Calculated properties

According to PET-OMAD-S (machine-learned potential), Li₂TlGaSe₄ (lithium thallium gallium selenide) in Ama2 has a unit-cell volume of 793.2 Å³ and a number of atoms in the cell of 32.